* Sr2RhGa3 in P63/mmc: r2SCAN energy above the ground-state hull 79 meV per atom, cohesive energy 3.50 eV per atom, N(EF) 0.45 per eV per atom, bare linear specific-heat coefficient γb 6.36 mJ/(mol K²), density ρ 6.31 g/cc
* Hf₂FeN₂ in I4/mmm: PBEsol+DMFT γel 10.490 mJ/(mol K²)
* Mg₂CoSn(0001) slab in P6₃/mmc, 8.6 Å slab: PBEsol+DMFT γel 5.656 mJ/(mol K²)
* LaY₃V₄O₁₆ in C222: r2SCAN vibrational entropy at 50 K 26 J/(mol K), vibrational entropy at 100 K 115 J/(mol K), vibrational entropy at 200 K 312 J/(mol K), vibrational entropy at 298 K 475 J/(mol K), vibrational entropy at 600 K 826 J/(mol K), vibrational entropy at 1000 K 1114 J/(mol K)
* LaRh₆Ge₃Sb in P-6m2: r2SCAN energy above the ground-state hull 21 meV per atom, cohesive energy 5.35 eV per atom, N(EF) 0.40 per eV per atom, bare linear specific-heat coefficient γb 10.4 mJ/(mol K²), density ρ 10.04 g/cc, formation enthalpy with spin-orbit coupling -0.729 eV per atom
* In₂Se₃ in Cc: r2SCAN+rVV10 vibrational entropy at 50 K 38.5 J/(mol K), vibrational entropy at 100 K 88.5 J/(mol K), vibrational entropy at 200 K 160.0 J/(mol K), vibrational entropy at 298 K 206.5 J/(mol K), vibrational entropy at 600 K 292.0 J/(mol K), vibrational entropy at 1000 K 355.0 J/(mol K); vs expt.: In2Se3 (α_H (hexagonal)): standard entropy = 203 J/(mol K) (298.15 K, third-law integration of measured heat capacity, calorimetry)
* Ti₅Mn₃C in P4/mmm, double counting: fixed, bands: pbesol, kelvin: 600: PBEsol+DMFT at 600 K with a fixed double counting magnetic-ion share of the DMFT DOS at the gap edge where that share is smaller (0 if gapless or if a wide band sets the gap) 0.00 %, electronic heat capacity coefficient by DMFT 20.7 mJ/(mol K²)
* ZrNiCuAl in P-6m2: PBEsol+DMFT (remark: doubtful: differences from other cells or methods may come from unequal k-meshes, smearings or other settings) γel 8.128 mJ/(mol K²)
* EuPb3 in Pm-3m: r2SCAN energy above the ground-state hull 0.0 meV per atom, cohesive energy 3.15 eV per atom, N(EF) 0.27 per eV per atom, bare linear specific-heat coefficient γb 2.52 mJ/(mol K²), density ρ 10.71 g/cc, formation enthalpy with spin-orbit coupling -0.511 eV per atom; vs expt.: formation enthalpy = -41.94 kcal/mol (AuCu3 type, 298 K, DTA)
* PdPt₃Te₅Se₃ in R3: PBEsol+DMFT γel 13.10 mJ/(mol K²)
* V₂Mo₃Cr₂ in C2/m: r2SCAN energy above the ground-state hull 96 meV per atom, cohesive energy 4.75 eV per atom, N(EF) 0.38 per eV per atom, bare linear specific-heat coefficient γb 6.23 mJ/(mol K²), density ρ 8.28 g/cc
* AuCu3-type YIn₃: r2SCAN+rVV10, quasi-harmonic to first order, at constant pressure, with the electrons' part, if any heat capacity at constant pressure at 300 K (r2SCAN) 101.6 J/(mol K)
* ZrNi₂Sn in P6₃/mmc: PBEsol+DMFT γel 10.040 mJ/(mol K²); vs expt.: ZrNi2Sn (Heusler, Fm-3m): Sommerfeld coefficient = 8.36 mJ/(mol K²)
* Ni₇Cu in Fm-3m, at the lattice parameters of Pd₇Cu: PBEsol+DMFT γel 454.80 mJ/(mol K²)
* MgZr(BO₃)₂ in R-3: r2SCAN vibrational entropy at 50 K 4 J/(mol K), vibrational entropy at 100 K 25 J/(mol K), vibrational entropy at 200 K 82 J/(mol K), vibrational entropy at 298 K 136 J/(mol K), vibrational entropy at 600 K 266 J/(mol K), vibrational entropy at 1000 K 380 J/(mol K)
* Ca₃Y₃ScSe₈ in R-3m: r2SCAN+rVV10 energy above the ground-state hull 21 meV per atom, cohesive energy 5.22 eV per atom, N(EF) 0.27 per eV per atom, bare linear specific-heat coefficient γb 9.8 mJ/(mol K²), density ρ 4.61 g/cc
* RuIr₅ in P4/mmm: r2SCAN energy above the ground-state hull 14 meV per atom, cohesive energy 7.01 eV per atom, N(EF) 0.87 per eV per atom, bare linear specific-heat coefficient γb 12.24 mJ/(mol K²), density ρ 20.88 g/cc, formation enthalpy with spin-orbit coupling -0.027 eV per atom
* Ti₃B₄N in R-3m: r2SCAN, quasi-harmonic to first order, at constant pressure, with the electrons' part, if any heat capacity at constant pressure at 300 K (r2SCAN) 128.8 J/(mol K)
* ordered Ba₀.₅Ca₁.₅Ge in Pmc2₁: r2SCAN Cv(50 K) 31.8 J/(mol K), Cv(100 K) 56.4 J/(mol K), Cv(200 K) 69.3 J/(mol K), Cv(298 K) 72.3 J/(mol K), Cv(600 K) 74.1 J/(mol K), Cv(1000 K) 74.7 J/(mol K)
* YCo₂Ga₅ in Immm: r2SCAN energy above the ground-state hull 70 meV per atom, cohesive energy 3.82 eV per atom, N(EF) 0.48 per eV per atom, bare linear specific-heat coefficient γb 9.04 mJ/(mol K²), density ρ 7.22 g/cc
* CrCo₂(001) slab in Cmcm, 9.8 Å slab: PBEsol+DMFT γel 27.459 mJ/(mol K²)
* Ba₂MnPd₃As₄ in P-4m2: r2SCAN energy above the ground-state hull 33 meV per atom, cohesive energy 3.96 eV per atom, N(EF) 0.40 per eV per atom, bare linear specific-heat coefficient γb 9.4 mJ/(mol K²), density ρ 7.36 g/cc
* TiAu₅ in Cmmm, at a pressure of 20 GPa: PBEsol+DMFT γel 21.012 mJ/(mol K²)
* La₆FeIn₂ in P-62m: r2SCAN energy above the ground-state hull 72 meV per atom, cohesive energy 3.95 eV per atom, N(EF) 0.62 per eV per atom, bare linear specific-heat coefficient γb 13.05 mJ/(mol K²), density ρ 6.46 g/cc